Computed values

[r2SCAN] BaAl2O3(TeO3) (#2): net magnetic moment per formula unit = 0.00 μB
[r2SCAN] Fe3CoCr8O16 (#115) (remark: another spin order may be lower): magnetic moment = 8.99 μB per formula unit
[WC] Co2NiCu (#139) (remark: another spin order may be lower): magnetic moment per formula unit = 3.91 μB
[PBE] HgF2 (#189): total spin moment per formula unit = 0.00 μB
[r2SCAN] Hf3ZrNb2Al2 (#47): net magnetic moment per formula unit = 0.00 μB
[r2SCAN] YRhZnSi (#63): net moment = 0.00 μB/formula unit
[r2SCAN] Nb2Ni3Si (#166): net magnetic moment per formula unit = 2.80 μB
[HSE06] BeCdSi2P4 (#121): total magnetic moment per formula unit = 0.00 μB
[r2SCAN] Pt2Ti9N8 (#166): magnetic moment = 0.00 μB/formula unit
[LDA] V4Pd2C3 (#164): magnetic moment = 0.00 μB/formula unit
[r2SCAN] IrPt3Zn4 (#139): total spin moment per formula unit = 0.00 μB
[r2SCAN] Fe14CoAl (#65): magnetic moment = 38.27 μB per formula unit
[r²SCAN+U] Cu2Ti4O9 (#12): net moment per formula unit = 0.00 μB
[r2SCAN] CaPdGe (#62): total spin moment = 0.00 μB per formula unit
[r2SCAN] HfRh3 (Pm-3m): magnetic moment = 0.00 μB/formula unit
[PBE+U] Na4Cu3FeF12 (#38) (remark: another spin order may be lower): net moment = 4.02 μB/formula unit
[r2SCAN] Ti4PdCu (P4/mmm): magnetic moment = 0.00 μB/formula unit
[r²SCAN+U] CoAm2(SO4)2(TeO3)2 (#2): net moment per formula unit = 9.00 μB
[r2SCAN] CaFe2O2S2 (#15): total spin moment = 0.00 μB/formula unit
[r²SCAN+rVV10] BaI2 (P4/nmm): net magnetic moment = 0.00 μB/formula unit
[r2SCAN] Cs2HgZnF6 (#225): magnetic moment = 0.00 μB per formula unit
[LDA] SrMnSi2 (#139) (remark: another spin order may be lower): net magnetic moment per formula unit = 1.91 μB
[PBEsol+SOC] MgNiO2 (#47): magnetic moment = 0.00 μB/formula unit
[r²SCANh] FeCrO3(PO4) (#1): total spin moment = 0.00 μB/formula unit
[r2SCAN] CaPtAs (I41md): net magnetic moment = 0.00 μB per formula unit
[PBE] LiBaH3 (#221): total magnetic moment = 0.00 μB per formula unit
[PBE] NdRuB2 (#62) (remark: 4f moments left out): net magnetic moment per formula unit = 0.00 μB
[r2SCAN] Nb2V4O9 (#158): total magnetic moment = 0.00 μB/formula unit
[r2SCAN] Li2BaU2S7 (#139): total spin moment = 0.00 μB/formula unit
[r2SCAN] delafossite CuGaO2: net moment = 0.00 μB per formula unit
[r²SCAN+rVV10] CaCd2S3 (#164): magnetic moment = 0.00 μB per formula unit
[r²SCAN+U] pyrochlore Mn2In2O7: magnetic moment = 6.00 μB/formula unit